Computed values

formula & space group & method & colour CIELAB (L*) & colour CIELAB (a*) & colour CIELAB (b*) & colour CIELAB (C*) \\
\hline
La8ZnIn2 & C2/m & r2SCAN & 84 & 1 & -1 & 2 \\
YFe3Si2 & P6/mmm & r2SCAN & 77 & 7 & 2 & 7 \\
Sr3MgAl8 & R3m & r2SCAN & 83 & -1 & 0.00 & 1 \\
Ca4RhAg & C2/c & r2SCAN & 81 & -1 & 10 & 10 \\
Ba2Pd6GaAs & R-3m & r2SCAN & 75 & 0.00 & -1 & 1 \\
La4GeAs2S & P2/m & r2SCAN+rVV10 & 61 & 4 & -2 & 4 \\
Mg5IrAg & P4/mmm & r2SCAN & 84 & 4 & 6 & 7 \\
PdCu4Ge & C2/m & r2SCAN & 82 & 3 & 6 & 6 \\
MoMnB2 & Amm2 & r2SCAN & 80 & 0.00 & 4 & 4 \\
SrAuIn & P-6m2 & r2SCAN & 81 & 5 & 3 & 6 \\
Y4AgTe3 & Cmmm & r2SCAN+rVV10 & 63 & 4 & 8 & 9 \\
MgGa2Al2 & C2/c & r2SCAN & 95 & 0.00 & 0.00 & 0.00 \\